DFT results

GGA-PBEsol run on tetragonal barium calcium titanium oxide (BaCaTi2O6) (No. 123) finished: volume of the unit cell = 120.1 Å³, number of formula units Z = 1
GGA-PBE run on SiGe (I-4m2) finished: volume of the unit cell = 68.99 Å³, number of formula units Z = 2, volume per atom = 17.25 Å³
GGA-PBEsol run on tetragonal NbHfSrNaO6 (No. 131) finished: volume of the unit cell = 260.8 Å³, number of atoms in the cell = 20
MS0 run on tetragonal ordered Sc0.2Ga0.8N (No. 119) finished: volume of the unit cell = 239.4 Å³, number of atoms in the cell = 20
r²SCAN run on tetragonal Sc-Co-Zn compound Sc2CoZn (No. 123) finished: volume of the unit cell (4 atoms) = 68.52 Å³
PET-OMat-S (machine-learned potential) run on monoclinic Cd6SSe2Te3 (No. 12) finished: volume of the unit cell (Z = 2) = 618.3 Å³
r²SCAN run on Li2Cu9NiGa4S16 (Pm) finished: volume of the unit cell = 581.1 Å³, number of formula units Z = 1
GGA-PBEsol run on trigonal ordered Al0.5Ga0.5N (No. 156) finished: volume of the unit cell (4 atoms) = 43.68 Å³, volume per atom = 10.92 Å³
r²SCAN+U run on orthorhombic potassium nickel oxide (KNiO2) (No. 19) finished: volume of the unit cell = 237.0 Å³, number of atoms in the cell = 16
r²SCAN+rVV10 run on tetragonal Ti4ON4 (No. 87) finished: volume of the unit cell = 179.6 Å³, number of formula units Z = 2
DFT-LDA run on rhombohedral ordered Sn0.25Ge0.75 (No. 160) finished: volume of the unit cell (hexagonal axes) = 305.1 Å³, number of atoms in the cell = 12
DFT-LDA run on monoclinic WGeSi (No. 8) finished: volume of the unit cell = 251.3 Å³, number of formula units Z = 6, volume per atom = 13.96 Å³
r²SCAN run on orthorhombic SnSiO4 (No. 47) finished: volume of the unit cell = 121.0 Å³, number of formula units Z = 2
r²SCAN run on trigonal zirconium niobium mercury carbide (ZrNbHgC) (No. 164) finished: volume of the unit cell = 135.4 Å³, number of atoms in the cell = 8
GGA-PBEsol run on MoNiSi2 (Cm) finished: volume of the unit cell (Z = 2) = 101.2 Å³
r²SCAN+rVV10 run on ScIn2S4 (C2/m) finished: volume of the unit cell = 645.1 Å³, number of atoms in the cell = 28, volume per atom = 23.04 Å³
GGA-PBEsol run on tetragonal Zr-Cu-Ga compound Zr4CuGa (No. 124) finished: volume of the unit cell = 228.6 Å³, number of atoms in the cell = 12
GGA-PBEsol run on rhombohedral CdSnSeTe (No. 160) finished: volume of the unit cell (hexagonal axes) = 319.4 Å³, number of formula units Z = 3, volume per atom = 26.61 Å³
r²SCAN run on cubic Sc-Mg-Ir-Pt compound ScMgIrPt (No. 216) finished: volume of the unit cell (16 atoms) = 256.3 Å³, volume per atom = 16.02 Å³
GGA-PBE run on GaCu2 (I4/mmm) finished: volume of the unit cell (6 atoms) = 78.41 Å³
r²SCAN+D3(BJ)-ATM run on Nb3Te5Se (Cm) finished: volume of the unit cell (18 atoms) = 478.1 Å³, volume per atom = 26.56 Å³
r²SCAN run on In3GaP2As2 (P3m1) finished: volume of the unit cell = 205.5 Å³, number of formula units Z = 1
optB88-vdW run on trigonal Al2InN2As (No. 156) finished: volume of the unit cell = 97.14 Å³, number of atoms in the cell = 6, volume per atom = 16.19 Å³
HSE run on Rb2AsOF5 (I4mm) finished: volume of the unit cell (18 atoms) = 327.5 Å³